DFT results

crystal  space group  functional  cell volume V [Å³]  number of formula units Z
Bi1 K1  P2_1/c  r2SCAN+rVV10  640.5  8